Simulation summary

Crystal & Symmetry & Theory & Result \\
\hline
La2MoO6 & I41/acd & DFT-r2SCAN & nearest neighbours (Mo–O) 1.78 Å; nearest neighbours (La–O) 2.37 Å \\
tetragonal LiCuNp2O2Se2 & P-4m2 & DFT-r2SCAN & nearest neighbours (Np–O) 2.35 Å; nearest neighbours (Cu–Se) 2.50 Å; nearest neighbours (Li–Se) 2.50 Å \\
SmAuAs2 & Cmce & DFT-r2SCAN & nearest neighbours (As–As) 2.53 Å; nearest neighbours (Au–As) 2.75 Å; nearest neighbours (Sm–As) 2.98 Å \\
monoclinic Ba2Fe2As2N & C2/m & DFT-r2SCAN & nearest neighbours (Fe–N) 1.84 Å; nearest neighbours (Fe–As) 2.48 Å; nearest neighbours (Ba–N) 2.90 Å \\